According to DFT-LDA, Fe2Ir3Zn (P4/mmm) has a net magnetic moment of 3.38 μB/formula unit.
According to r2SCAN meta-GGA, yttrium indium hydride (Y₂InH₂) (I4/mmm, no. 139) has a total magnetic moment of 0.00 μB per formula unit.
At the r2SCANh level, Cu₂ZnGeTe₃S (Cm, no. 8) shows a magnetic moment of 0.00 μB/formula unit.
At the r2SCAN+rVV10 level, MgYFe₄ intermetallic (F-43m, no. 216) shows a total magnetic moment per formula unit of 9.19 μB.
According to DFT-LDA, cobalt nickel selenide (CoNi₃Se₄) (P-43m, no. 215) has a total spin moment per formula unit of 1.14 μB.
At the r2SCAN+D3 level, Si₃H (P-3m1, no. 164) shows a total magnetic moment of 0.00 μB/formula unit.
According to r2SCAN+rVV10, α-Nb₂C (Pnma, no. 62) has a magnetic moment per formula unit of 0.00 μB.
According to r2SCAN+rVV10, SrSi2 (P63mc) has a net magnetic moment per f.u. of 0.00 μ_B.